With DFT (r2SCAN), we obtain for F2GeMn2Te2 (P-4m2, #115) a mean atomic volume of 20.2 Å3/atom.